First-principles data

IrNiSi2 (#99) by GGA-PBEsol -> volume of the conventional unit cell (4 atoms) 50.32 Å³
Ba2ScO3Cl (P4/nmm) by r2SCAN+D3(BJ)-ATM -> volume of the conventional unit cell (Z = 2) 259.9 Å³, volume per atom 18.56 Å³
V3InO6 (#146) by GGA-PBEsol -> volume of the conventional unit cell (hexagonal axes, 30 atoms) 314.3 Å³, volume per atom 10.48 Å³
TbNi2Si2 (#139) by r2SCAN meta-GGA -> volume of the conventional unit cell 148.3 Å³, number of atoms in the cell 10
Ge2SnSeTe2 (Immm) by PET-OMat-S (machine-learned potential) -> volume of the conventional unit cell (Z = 2) 328.3 Å³
TaWSn2S8 (#25) by PBE+D3(BJ) -> volume of the conventional unit cell 249.4 Å³, number of formula units Z 1
RhSn4 (P3121) by r2SCAN meta-GGA -> volume of the conventional unit cell 350.1 Å³, number of formula units Z 3, volume per atom 23.34 Å³
HgBeTe2 (#122) by r2SCAN+rVV10 -> volume of the conventional unit cell (16 atoms) 444.8 Å³
Sr2TaNbF14 (Pm) by r2SCAN meta-GGA -> volume of the conventional unit cell 235.6 Å³, number of atoms in the cell 18
AgZnPS2O2 (C2) by WC -> volume of the conventional unit cell (Z = 2) 244.2 Å³
Ge5SnN8 (Pm) by GGA-PBE -> volume of the conventional unit cell 187.4 Å³, number of formula units Z 1
MgCd3STe3 (P3m1) by r2SCAN meta-GGA -> volume of the conventional unit cell 256.5 Å³, number of formula units Z 1, volume per atom 32.06 Å³